formula & space group & method & result \\
\hline
W$_2$Ta & No. 164 & PBE & unit cell volume (Z = 1) 50.18 Å³; volume per atom 16.73 Å³ \\
Ag$_2$AuSiTe$_4$ & No. 121 & r²SCAN+rVV10 & conventional cell volume 473.6 Å³; number of formula units Z 2 \\